Computed values

With r2SCAN+U+rVV10, we obtain for RbPbCoCl5 (C2/c) a volume of the conventional unit cell of 994.6 Å³, a number of formula units Z of 4 and a volume per atom of 31.08 Å³.

Calculations on BaNi(CO3)2 (R-3) with r2SCAN+U yield a volume of the conventional unit cell (hexagonal axes, 30 atoms) of 368.4 Å³.